PBEsol run on Ta2Pt3 in I4/mmm finished: volume of the conventional unit cell (Z = 2) = 162.4 Å³, volume per atom = 16.24 Å³